DFT results

| Crystal | Space group | System | Method | Remark | Result |
|---|---|---|---|---|---|
| Cs2CdO2 | I4/mmm | - | TM | - | electron effective mass 0.69 m₀ |
| Mo on CdSe(000-1) | - | - | r2SCAN meta-GGA | - | energy per unit interface area 1.11 J m⁻² |
| AgAuCa | #62 | - | r2SCAN meta-GGA | - | real part ε_1 of the complex permittivity for 633 nm light -7.3; imaginary part of the relative permittivity at 633 nm 18 |
| AgAlMn2O4 | #121 | - | PET-OMat-S (machine-learned potential) | not the ground state | V/N 13.5 Å^3/atom |
| NaPO3NH3 | P63 | Cl on O's site | r2SCAN with HSE06 band edges | - | ZPL energy for hole capture by the -1 charge state 4.19 eV; Franck–Condon shift for hole capture at charge -1 1.41 eV; mean phonon energy of the q → q + 1 hole-capture transition with q = -1 109 meV; classical barrier for nonradiative hole capture in charge state -1 1.37 eV; PL peak position for radiative hole capture by the -1 charge state 2.78 eV; PL band width W(300 K) for hole capture by the -1 state 0.94 eV |
| a-As8Ge28Se40Si24 | - | - | r2SCAN+rVV10 | a learned potential made the glass | isochoric specific heat capacity from harmonic phonons at 100 K 0.226 J/(g K); isochoric specific heat capacity from harmonic phonons at 150 K 0.284 J/(g K); isochoric specific heat capacity from harmonic phonons at 200 K 0.318 J/(g K); isochoric specific heat capacity from harmonic phonons at 250 K 0.338 J/(g K); isochoric specific heat capacity from harmonic phonons at 300 K 0.351 J/(g K); isochoric specific heat capacity from harmonic phonons at 400 K 0.365 J/(g K) |
| K2S6TiU | #8 | - | r2SCAN meta-GGA | - | E above hull 93 meV per atom; crystal binding energy relative to isolated atoms 4.40 eV atom⁻¹; density ρ 3.80 g/cm3; formation energy with SOC -1.454 eV atom⁻¹ |
| AmI2S2 | #2 | - | r2SCAN+rVV10 shifted to the HSE06 gap | - | long-wavelength limit of the optical refractive index n_∞ 3.18; optical permittivity ε_opt 10.1; n at 589 nm 1.76; optical birefringence (λ → ∞) 0.759; birefringence Δn at 589 nm 0.772; direct absorption onset at α = 1 μm⁻¹ 0.79 eV |
| CrF6Ir | #148 | for T = 600 K | r2SCAN+U | - | ω at 50% κ_ph accumulation (100 nm grains) 78 1/cm; ω at 90% κ_ph accumulation (100 nm grains) 200 1/cm |
| H2I3Pu | #2 | - | r2SCAN+rVV10 | - | density-of-states mass of conduction electrons 8.9 m₀; N_c at 300 K 6.7e+20 per cm³; CB1–CB2 separation within the CBM spin channel 0.01 eV; separation between the spin-up and spin-down conduction band minima 1.63 eV; effective mass of holes 22 m₀; m*_DOS,h 6.4 m₀ |
| MgRhPd14 | Amm2 | - | r2SCAN meta-GGA | - | DOS at E_F 1.10 per eV per atom |
| (001)-oriented K2HgCl4·H2O surface | #55 | outermost layer K2Cl2, subsurface 2 H, from the bulk band edges | HSE06 hybrid DFT | - | E_vac − E_VBM 6.42 eV |
| KO2Sb | #15 | hole-type charge carriers | r2SCAN + SOC | - | S at carrier concentration 1e+18 cm⁻³ and T = 300 K 678 μV K⁻¹; S at carrier concentration 1e+19 cm⁻³ and T = 300 K 480 μV K⁻¹; S at carrier concentration 1e+20 cm⁻³ and T = 300 K 284 μV K⁻¹; S at carrier concentration 1e+21 cm⁻³ and T = 300 K 113 μV K⁻¹ |
| CuI6Np | #12 | - | r2SCAN+rVV10 | - | electron effective mass along [101] 1.4 m₀; conduction-band effective mass along b 17 m₀; electron effective mass along [10−1] 26 m₀ |
| chalcopyrite magnesium silicon diphosphide | - | - | r2SCAN meta-GGA | - | bandgap pressure coefficient α_P -42.8 meV/GPa; computed dE_g/d ln V 3.35 eV; computed change in the smallest direct energy gap per unit volumetric strain 3.35 eV; K 78.1 GPa |
| AuPt2Y3Zn3 | #189 | - | r2SCAN meta-GGA | - | ⟨V_Bader⟩(Y) 15.0 Å^3; ⟨V_Bader⟩(Pt) 28.3 Å^3; ⟨V_Bader⟩(Au) 25.8 Å^3; ⟨V_Bader⟩(Zn) 16.9 Å^3 |
| BiCuS3Sr | #11 | - | r2SCAN meta-GGA | - | normalized first moment of the occupied S 3p projected density of states about the VBM -3.32 eV |
| (110)-oriented IPZn2 surface | #33 | - | r2SCAN+rVV10 | - | E_surf 0.53 J m⁻² |
| CeCs2Na2O4 | #12 | - | r2SCAN meta-GGA | - | E above hull 44 meV per atom; crystal binding energy relative to isolated atoms 4.21 eV atom⁻¹; density ρ 5.08 g/cm3 |
| CrSO4·3H2O | #9 | - | r2SCAN+U | - | electron effective mass 15.00 m₀ |
| Ba6PPd2 | #58 | - | r2SCAN meta-GGA | - | ⟨V_Bader⟩(Ba) 45.5 Å^3; ⟨V_Bader⟩(Pd) 49.7 Å^3; ⟨V_Bader⟩(P) 44.7 Å^3 |
| As4CeSr2Th | #10 | - | r2SCAN+rVV10 shifted to the HSE06 gap | - | computed energy difference ΔE (absorption onset minus band gap) 0.17 eV; direct absorption onset at α = 10 μm⁻¹ 1.32 eV; α at 589 nm (direct transitions only) 31 per μm; ideal solar conversion efficiency of a 0.5 micron thick PV cell without phonon-assisted absorption 26.0 % |
| Ti6InSb2 | P-62m | - | r2SCAN meta-GGA | - | shortest Ti–In bond length 2.65 angstrom; shortest Ti–Sb bond length 2.73 angstrom |
| amorphous Si66Na34 oxide | - | - | r2SCAN+rVV10 | a learned potential made the glass; this method failed its lab check; its conductivities tend to be low | κ at 300 K in the Allen-Feldman model 0.809 W/m-K; thermal diffusivity a (T = 300 K) 0.430 mm²/s |